Computed values

Task: estimate the DFT-PBEsol result for TiTaGaAl (space group Pmmm).
Answer: unit cell volume (4 atoms) 62.75 Å³

Q: What does DFT-PBEsol give for InSe (space group P63/mmc)?
A: The unit cell volume is 98.71 Å³, the number of atoms in the cell is 4 and the volume per atom is 24.68 Å³.

Q: What does DFT (LDA) give for Sn₃Te₂I₂ (space group C2/m)?
A: The unit cell volume (Z = 2) is 487.4 Å³.

Q: What does DFT-r2SCAN give for LaAgOS (space group P4/nmm)?
A: The unit cell volume is 150.6 Å³ and the number of formula units Z is 2.

Task: estimate the r²SCAN+U result for SrMnCl4 (space group I41/a).
Answer: unit cell volume (24 atoms) 635.0 Å³

Q: What does vdW-DF2 give for Ba₂LaTaO₆ (space group R3̄)?
A: The unit cell volume (hexagonal axes, 30 atoms) is 518.1 Å³.

Task: estimate the DFT-PBEsol result for D024 HfPd3 (space group P63/mmc).
Answer: unit cell volume 247.7 Å³ and number of formula units Z 4

Q: What does DFT-r2SCAN give for Ta₄NiP (space group Pmc2₁)?
A: The unit cell volume is 187.6 Å³ and the number of formula units Z is 2.

Task: estimate the r²SCAN+rVV10 result for Bi₃InTe₆ (space group R3m).
Answer: unit cell volume (hexagonal axes) 2090 Å³, number of atoms in the cell 60 and volume per atom 34.83 Å³

Task: estimate the DFT-PBEsol result for Zn3Cd5S8 (space group Pm).
Answer: unit cell volume 361.0 Å³ and number of atoms in the cell 16

Q: What does PET-MAD-S 1.6 (machine-learned potential) give for Cd₅SSe₂Te₂ (space group R3m)?
A: The unit cell volume (hexagonal axes) is 730.1 Å³ and the number of atoms in the cell is 30.

Task: estimate the PET-OMat-S (machine-learned potential) result for V₂WC₂ (space group R3m).
Answer: unit cell volume (hexagonal axes) 160.5 Å³ and number of atoms in the cell 15

Q: What does PET-OMAD-S (machine-learned potential) give for MgTaOs2C4 (space group P4mm)?
A: The unit cell volume (Z = 1) is 92.67 Å³ and the volume per atom is 11.58 Å³.

Q: What does DFT-r2SCAN give for Cu₂GaS₃ (space group Cc)?
A: The unit cell volume (24 atoms) is 436.6 Å³.

Q: What does r²SCAN+rVV10 give for Ba₂Au₂AsP (space group P6̄m2)?
A: The unit cell volume (6 atoms) is 157.4 Å³ and the volume per atom is 26.23 Å³.

Task: estimate the HISS result for Au₃Cu (space group Cmmm).
Answer: unit cell volume (Z = 2) 129.1 Å³ and volume per atom 16.14 Å³

Task: estimate the DFT (LDA) result for Cs₂AgCl (space group Cmcm).
Answer: unit cell volume (Z = 4) 618.3 Å³ and volume per atom 38.64 Å³

Task: estimate the DFT-PBEsol result for Zr₄PdAg (space group P4/mmm).
Answer: unit cell volume (6 atoms) 120.1 Å³

Q: What does DFT-PBEsol give for TaNb2N3 (space group P-62m)?
A: The unit cell volume is 63.91 Å³, the number of formula units Z is 1 and the volume per atom is 10.65 Å³.

Task: estimate the DFT-PBEsol result for AgCuSn₂ (space group P3m1).
Answer: unit cell volume (12 atoms) 243.0 Å³ and volume per atom 20.25 Å³

Q: What does DFT-r2SCAN give for NbIrP (space group P6̄2m)?
A: The unit cell volume is 130.6 Å³ and the number of formula units Z is 3.

Q: What does MACE-MPA-0 (machine-learned potential) give for L11 PtAg (space group R3̄m)?
A: The unit cell volume (hexagonal axes, Z = 3) is 98.43 Å³.

Q: What does DFT-PBE give for IrRhCu₆ (space group P6̄m2)?
A: The unit cell volume (Z = 1) is 101.5 Å³.

Task: estimate the r²SCAN+rVV10 result for Li₂PbS₃ (space group Cmc2₁).
Answer: unit cell volume 545.5 Å³, number of atoms in the cell 24 and volume per atom 22.73 Å³